Calculated properties

We ran r2SCAN on Hg2PI in P-4m2 and found that its magnetic moment is 0.00 μB/formula unit. We ran r2SCAN on gamma-Li8Ag5 and found that its magnetic moment is 0.00 μB/formula unit.